DFT results

Crystal & Symmetry & Case & Method & Remark & Result \\
\hline
InAlTe3 & Cc & - & r²SCAN+rVV10 & without LO-TO splitting & top optical phonon 348 cm⁻¹ \\
Ga₂SSeTe & #9 & - & r²SCAN+rVV10 & - & elastic constant (C11) 54.4 GPa; elastic constant (C12) 15.0 GPa; elastic constant (C13) 24.9 GPa; elastic constant (C22) 41.4 GPa; elastic constant (C23) 33.5 GPa; elastic constant (C33) 105 GPa \\
LaNiGe$_2$(001) surface & Pnma & thickness t = 15.7 Å & vdW-DF2 & - & work function 4.0 eV \\
LiBa4Mo2N7 & P2/c & - & hybrid DFT (HSE06) & - & theoretical band gap 2.8 eV \\